Simulation summary

Crystal  Space group  Theory  Remark  Result
Rb6Sn2O3Br4  P-3m1, No. 164  r2SCAN+rVV10  -  density ρ 4.22 g/cc; energy relative to the most stable decomposition products 9 meV atom⁻¹; cohesive energy Ec 3.56 eV/atom
Sr2Pd4GaGe3  P-4m2, No. 115  r²SCAN  -  Pd 4d orbital occupancy per atom 9.3; band center ε_4d − EF of occupied Pd states -3.50 eV; Ga 4s orbital occupancy per atom 1.3; band center ε_4s − EF of occupied Ga states -6.26 eV; Ga 4p orbital occupancy per atom 2.2; band center ε_4p − EF of occupied Ga states -2.85 eV
Ni4RhZn5  P4/mmm, No. 123  r²SCAN  -  imaginary part of the interband dielectric function at 0.5 eV 57; imaginary part of the interband dielectric function at 0.75 eV 42; imaginary part of the interband dielectric function at 1 eV 32; imaginary part of the interband dielectric function at 1.25 eV 24; imaginary part of the interband dielectric function at 1.5 eV 21; imaginary part of the interband dielectric function at 2 eV 15
Ba2MgBi2  Cmc21  SOGGA11  doubtful: it includes the strain energy of another functional's geometry  E_f -0.99 eV/atom